Sr2HfTiO6 in Fm-3m / DFT-r2SCAN / energy above the convex hull 23 meV per atom / energy of cohesion 6.70 eV atom⁻¹ / calculated density 6.41 g/cc / E_form (SOC) -3.529 eV atom⁻¹
Ca2P2O7·2H2O in P-1 / DFT-r2SCAN / energy above the convex hull 6 meV per atom / energy of cohesion 5.01 eV atom⁻¹ / calculated density 2.58 g/cc [lab value: density 2.51 g/cm³ (triclinic)]
NaAgGa₂S₄ in I4̄, no. 82 / DFT-r2SCAN / energy above the convex hull 11 meV per atom / energy of cohesion 3.55 eV atom⁻¹ / calculated density 3.72 g/cc
MoSeBr3 in P2/c / r²SCAN+U+rVV10 / energy above the convex hull 160 meV per atom / calculated density 4.92 g/cc